r²SCAN run on AlBN2 (I-42d) finished: net spin moment = 0.00 μB/atom